DFT results

Compound  Symmetry  Functional  Result
YCo(CN)6  P63/mmc  r²SCAN  stiffness coefficient c11 61.4 GPa; stiffness coefficient c12 47.2 GPa; stiffness coefficient c13 54.9 GPa; stiffness coefficient c33 78.5 GPa; stiffness coefficient c44 40.8 GPa
C7H8CuIN2O2  P-1  r²SCAN+rVV10  stiffness coefficient c44 16.8 GPa; stiffness coefficient c55 10.2 GPa; stiffness coefficient c66 8.1 GPa; stiffness coefficient c14 -0.1 GPa; stiffness coefficient c15 -0.4 GPa; stiffness coefficient c16 -0.2 GPa